We ran r2SCAN on Ca3K2Si3O10 (P-1, #2) and found that its V/N is 14 A^3/atom.